First-principles data

Compound, Space group, Case, Theory, Transition level above valence band (+2/+1) [eV], Transition level below conduction band (+2/+1) [eV], Transition level above valence band (+1/0) [eV], Transition level below conduction band (+1/0) [eV], Transition level above valence band (0/-2) [eV], Transition level below conduction band (0/-2) [eV]
monoclinic Hf3 O8 Sn1, P2, interstitial oxygen, r2SCAN with HSE06 band edges, 0.47, 5.04, 1.02, 4.49, 2.60, 2.90